compound	space group	method	m$_{orb}$(V) for M ∥ b [Bohr magnetons]	m$_{orb}$(V) for M ∥ c [Bohr magnetons]
orthorhombic Ag$_{3}$VF$_{8}$	C222	r2SCAN+SOC	-0.016	-0.009